Q: What does r²SCAN give for tetragonal SnGeSi2 (space group I-42d, #122)?
A: The Ge–Si nearest-neighbor distance is 2.42 Å and the Sn–Si nearest-neighbor distance is 2.59 Å.

Q: What does r²SCAN give for Hf5MoIn2 (space group I4/mmm)?
A: The shortest Hf–Hf distance is 2.95 Å, the Hf–Mo nearest-neighbor distance is 2.95 Å and the Hf–In nearest-neighbor distance is 3.06 Å.

Task: estimate the r2SCAN+rVV10 result for alpha-GeSe.
Answer: Ge–Se nearest-neighbor distance 2.56 Å

Task: estimate the r²SCAN result for monoclinic K2VOF5 (space group Cm, #8).
Answer: V–O nearest-neighbor distance 1.60 Å, V–F nearest-neighbor distance 1.84 Å and K–F nearest-neighbor distance 2.55 Å

Q: What does r2SCAN+rVV10 give for CaSc2Te4 (space group P2/m)?
A: The Sc–Te nearest-neighbor distance is 2.87 Å and the Ca–Te nearest-neighbor distance is 3.09 Å.

Task: estimate the r²SCAN result for Y2CoNi (space group P21/m).
Answer: Co–Ni nearest-neighbor distance 2.36 Å and Y–Co nearest-neighbor distance 2.86 Å

Task: estimate the r²SCAN result for rhombohedral V3Mn (space group R-3m, #166).
Answer: V–Mn nearest-neighbor distance 2.52 Å and shortest V–V distance 2.52 Å

Task: estimate the r²SCAN result for Na3Sc2V3O12 (space group Ia-3d).
Answer: V–O nearest-neighbor distance 1.71 Å, Sc–O nearest-neighbor distance 2.10 Å and Na–O nearest-neighbor distance 2.49 Å

Q: What does r²SCAN give for tetragonal LaPdBeN (space group P4/nmm, #129)?
A: The Be–N nearest-neighbor distance is 1.60 Å, the Pd–Be nearest-neighbor distance is 2.33 Å and the La–N nearest-neighbor distance is 2.43 Å.

Q: What does r2SCAN+U give for trigonal LiAgMnCl6 (space group P-31c, #163)?
A: The Mn–Cl nearest-neighbor distance is 2.33 Å, the Li–Cl nearest-neighbor distance is 2.52 Å and the Ag–Cl nearest-neighbor distance is 2.68 Å.

Task: estimate the r²SCAN result for Ca6Pd5Zn (space group Immm).
Answer: Ca–Pd nearest-neighbor distance 3.02 Å and Ca–Zn nearest-neighbor distance 3.10 Å

Q: What does r²SCAN give for CaPd3Si2 (space group P6/mmm)?
A: The Pd–Si nearest-neighbor distance is 2.47 Å and the Ca–Si nearest-neighbor distance is 3.24 Å.

Q: What does r2SCAN+rVV10 give for rhombohedral Sr2AuP (space group R3m, #160)?
A: The Sr–P nearest-neighbor distance is 2.98 Å and the Sr–Au nearest-neighbor distance is 3.31 Å.

Task: estimate the r²SCAN result for hexagonal BaPt3AuGa (space group P-6m2, #187).
Answer: Pt–Ga nearest-neighbor distance 2.62 Å, Pt–Au nearest-neighbor distance 2.69 Å and Ba–Au nearest-neighbor distance 3.34 Å

Task: estimate the r²SCAN result for rhombohedral ScHf4Se8 (space group R-3m, #166).
Answer: Hf–Se nearest-neighbor distance 2.66 Å and Sc–Se nearest-neighbor distance 2.69 Å

Task: estimate the r2SCAN+rVV10 result for tetragonal RbLi2SbS4 (space group I-42m, #121).
Answer: Sb–S nearest-neighbor distance 2.34 Å, Li–S nearest-neighbor distance 2.57 Å and Rb–S nearest-neighbor distance 3.21 Å

Q: What does r²SCAN give for tetragonal SrAg2F8 (space group I-4, #82)?
A: The Ag–F nearest-neighbor distance is 1.90 Å and the Sr–F nearest-neighbor distance is 2.44 Å.

Q: What does r²SCAN give for monoclinic Sr2ZrF8 (space group C2/m, #12)?
A: The Zr–F nearest-neighbor distance is 2.04 Å and the Sr–F nearest-neighbor distance is 2.46 Å.

Q: What does r²SCAN give for β-Li3PO4?
A: The P–O nearest-neighbor distance is 1.54 Å and the Li–O nearest-neighbor distance is 1.91 Å.

Task: estimate the r²SCAN result for orthorhombic Ba2CaZn3 (space group Cmmm, #65).
Answer: Ca–Zn nearest-neighbor distance 3.13 Å and Ba–Zn nearest-neighbor distance 3.32 Å

Q: What does r²SCAN give for trigonal LiNbO3?
A: The Nb–O nearest-neighbor distance is 1.88 Å and the Li–O nearest-neighbor distance is 2.05 Å.

Task: estimate the r²SCAN result for cubic perovskite BaOsO3.
Answer: Os–O nearest-neighbor distance 2.01 Å and Ba–O nearest-neighbor distance 2.85 Å

Q: What does r²SCAN give for orthorhombic Ta4RhC2 (space group Cmcm, #63)?
A: The Ta–C nearest-neighbor distance is 2.18 Å and the Ta–Rh nearest-neighbor distance is 2.58 Å.

Q: What does r²SCAN give for monoclinic CsHgF4 (space group C2/c, #15)?
A: The Hg–F nearest-neighbor distance is 2.04 Å and the Cs–F nearest-neighbor distance is 2.95 Å.